Ba<sub>4</sub>ZrSnO<sub>8</sub> (space group #65) by r2SCAN => volume of the unit cell (Z = 2) 466.6 Å³
Cu(HSO<sub>4</sub>)<sub>2</sub> (space group #14) by r2SCAN+U+rVV10 => conventional cell volume (Z = 2) 278.2 Å³
Cu<sub>2</sub>CdZnO<sub>4</sub> (space group #123) by r2SCAN => unit cell volume (8 atoms) 83.67 Å³
MoMn<sub>2</sub>FeAs<sub>2</sub> (space group #115) by r2SCAN => volume of the unit cell 91.44 Å³, number of formula units Z 1
Rb<sub>8</sub>Sb<sub>2</sub>S (space group #71) by r2SCAN+rVV10 => conventional cell volume (Z = 2) 919.8 Å³
BeSiP2 (space group I-42d) by r2SCAN+D4 => unit cell volume 264.0 Å³, number of formula units Z 4, volume per atom 16.50 Å³
YOI (space group #166) by r2SCAN+rVV10 => unit cell volume (hexagonal axes, 18 atoms) 422.1 Å³
AlAuB<sub>4</sub> (space group #191) by LDA => conventional cell volume 55.13 Å³, number of formula units Z 1